Au3In alloyed with Fe at 4 of 18 Au positions; r²SCAN (remark: it fails the test of stability); volume change on forming from the elements -4.36 %; heat of formation -0.0576 eV/atom; energy above competing phases 0.084 eV/atom
CuSn; r²SCAN; volume change on forming from the elements -4.72 %; heat of formation -10.00 kJ/mol; energy above competing phases -3.20 kJ/mol; Young's modulus 108.300 GPa; bulk modulus 89.5 GPa; shear modulus 41.7 GPa
Ni3Al4 with copper occupying 2 out of 24 nickel sites and bismuth occupying 13 out of 32 aluminum sites; r²SCAN (remark: it fails the test of stability); volume change on forming from the elements -7.66 %; heat of formation -0.221 eV/atom; energy above competing phases 0.25 eV/atom
Cu10Sn3 with palladium occupying 10 out of 20 copper sites and aluminum occupying 1 out of 6 tin sites; r²SCAN (remark: it fails the test of stability); volume change on forming from the elements -7.27 %; heat of formation -0.3170 eV/atom; energy above competing phases 0.0683 eV/atom
Cu3Sn with Zn on 5 of 10 Sn sites; r²SCAN; volume change on forming from the elements -6.12 %; heat of formation -0.0264 eV/atom; energy above competing phases 0.013 eV/atom
AuAl alloyed with Cu at 4 of 12 Au positions; r²SCAN (remark: it fails the test of stability); volume change on forming from the elements 1.38 %; heat of formation -0.312 eV/atom; energy above competing phases 0.074 eV/atom
PdAl with Zn on 1 of 12 Pd sites; r²SCAN; volume change on forming from the elements -6.17 %; heat of formation -0.871 eV/atom; energy above competing phases -0.0012 eV/atom
Cu4Al with silver occupying 6 out of 16 copper sites and bismuth occupying 1 out of 4 aluminum sites; r²SCAN (remark: it fails the test of stability); volume change on forming from the elements -3.23 %; heat of formation 0.00151 eV/atom; energy above competing phases 0.12 eV/atom